Computed values

r²SCANh predicts that monoclinic Ga$_{2}$Se$_{5}$ in C2, no. 5 has a calculated band gap of 2.16 eV. optPBE-vdW gives WCo2Ni in I-4m2 (remark: doubtful: it includes the strain energy of another functional's geometry) a formation energy of -0.03 eV/atom. DFT-r2SCAN predicts that Zr3Ti in Pmmn has a field gradient Vzz (Ti) of 1.39 ×10²¹ V/m², a field gradient's asymmetry (Ti) of 0.18, a quadrupole coupling size (Ti) of 8.30 MHz and a highest NQR line (Ti) of 1.77 MHz. DFT-r2SCAN gives Sr3WN4 in Pmn21 a nearest neighbours (W–N) of 1.85 Å and a nearest neighbours (Sr–N) of 2.40 Å. rVV10 predicts that Ba2YCu3O7 in Pmmm has a spin moment of Cu of 0.00 μB. r²SCAN+rVV10 predicts that monoclinic Th(SO$_{4}$)(TeO$_{3}$) in P2$_{1}$/c, no. 14 has a hole mass (at 8° from a) of 6.2 m_e, a hole mass (along b) of 8.5 m_e and a hole mass (at 8° from the normal to the ab plane) of 12 m_e. r²SCAN with spin–orbit coupling predicts that electrons in TiTa(PO4)3 in R3c (remark: The electrons are so heavy that they may hop rather than move in bands, which the calculation assumes) has a Seebeck coefficient at 900 K (doping 1e+18 per cm³) of -830 μV/K, a Seebeck coefficient at 900 K (doping 1e+19 per cm³) of -631 μV/K, a Seebeck coefficient at 900 K (doping 1e+20 per cm³) of -433 μV/K and a Seebeck coefficient at 900 K (doping 1e+21 per cm³) of -233 μV/K. PET-OMat-S+D3(BJ) (machine-learned potential) gives tetragonal Rb$_{2}$SeCl$_{4}$Br$_{2}$ in I4/mmm, no. 139 a shear modulus (Hill average) of 8.04 GPa, a Young's modulus (Hill average) of 20.27 GPa, an elastic constant C11 of 25.18 GPa, an elastic constant C12 of 6.63 GPa, an elastic constant C13 of 10.74 GPa and an elastic constant C33 of 20.54 GPa. DFT-r2SCAN predicts that MgAg2Zn2 in P4/mbm has a plasma frequency of 6.05 eV, a rms Fermi velocity of 11.2 ×10⁵ m/s, a resistivity times mean free path of 16.1 ×10⁻¹⁶ Ω m², a lowest plasma frequency of 5.86 eV, a highest plasma frequency of 6.41 eV and a resistivity times mean free path along best axis of 14.3 ×10⁻¹⁶ Ω m². r²SCAN with spin–orbit coupling gives ferroelastic Pb$_{3}$(PO$_{4}$)$_{2}$ a valence spin splitting of 0.00 meV, a valence spin splitting coefficient α of 0.00 eV Å, a conduction spin splitting of 0.00 meV and a conduction spin splitting coefficient α of 0.00 eV Å. DFT-r2SCAN gives hexagonal CaIr$_{6}$Si$_{4}$ in P$\bar{6}$m2, no. 187 a mean interband ε2 from 800 to 2500 nm of 27. DFT-r2SCAN gives a random solid solution of Ir$_{0.5}$Rh$_{0.5}$O$_{2}$ in P4$_{2}$/mnm, no. 136 a formation energy of -0.97 eV/atom. DFT-r2SCAN predicts that ZrMoAl in Amm2 has a reflectance (450 nm) of 56 %, a reflectance (550 nm) of 57 %, a reflectance (633 nm) of 61 % and a reflectance (650 nm) of 61 %. DFT-r2SCAN gives rhombohedral Bi$_{2}$SbTe in R$\bar{3}$m, no. 166 a bulk modulus of 54 GPa. r²SCAN+rVV10 with HSE06 band edges gives the point defect H$_\text{i}$ in cubic Ga$_{7}$AlSb$_{8}$ in F$\bar{4}$3m, no. 216 (growth conditions giving the lowest defect formation energy) a formation energy with Fermi level at valence band top (charge +1) of 1.70 eV and a formation energy with Fermi level at valence band top (charge -1) of 2.34 eV. DFT-HSE06 predicts that trigonal Pb$_{6}$S$_{5}$Se in P$\bar{3}$m1, no. 164 has a calculated widest gap near the Fermi level of 0.857 eV and a calculated gap between filled and empty levels of 0.857 eV. r²SCAN with spin–orbit coupling predicts that monoclinic Rb$_{2}$ThSnTe$_{4}$ in P2/m, no. 10 has a valence spin splitting of 0.00 meV, a valence spin splitting coefficient α of 0.00 eV Å, a conduction spin splitting of 0.00 meV and a conduction spin splitting coefficient α of 0.00 eV Å. r²SCAN with HSE06 band edges gives monoclinic PdP$_{2}$ in C2/c, no. 15 a p type limit above valence band of -1.15 eV and a n type limit below conduction band of -1.01 eV. DFT-r2SCAN gives tetragonal Sc$_{10}$Ge$_{4}$N$_{3}$ in I4/mmm, no. 139 an electrons per atom (filled shells, N 2p) of 4.2 and a band centre from the Fermi level (filled shells, N 2p) of -4.90 eV. DFT-HSE06 predicts that a random solid solution of Ti$_{0.875}$Zr$_{0.125}$O$_{2}$ in Pbca, no. 61 has a calculated band gap with spin-orbit coupling of 3.99 eV and a calculated gap bowing of 0.72 eV. DFT-r2SCAN predicts that Ta6NiRh in Pm-3 has a field gradient Vzz (Ta) of 22.1 ×10²¹ V/m², a field gradient's asymmetry (Ta) of 0.43, a quadrupole coupling size (Ta) of 1697 MHz, a highest NQR line (Ta) of 357 MHz, a field gradient Vzz (Ni) of 0.00 ×10²¹ V/m² and a field gradient Vzz (Rh) of 0.00 ×10²¹ V/m². DFT-r2SCAN predicts that triclinic Ga$_{3}$Al$_{2}$ in P$\bar{1}$, no. 2 has a width of hyperbolic range of 0.00 eV and a mean interband ε2 from 800 to 2500 nm of 108. r²SCAN+rVV10 gives rhombohedral Sb$_{2}$TeS$_{2}$ in R3m, no. 160 a field gradient Vzz (Te) of 3.63 ×10²¹ V/m² and a field gradient's asymmetry (Te) of 0.00. DFT-r2SCAN gives PdAm(IO3)4 in P1 an electrons per atom (filled shells, I 5p) of 2.2, a band centre from the valence band top (filled shells, I 5p) of -7.31 eV, an electrons per atom (filled shells, O 2p) of 4.8 and a band centre from the valence band top (filled shells, O 2p) of -4.71 eV.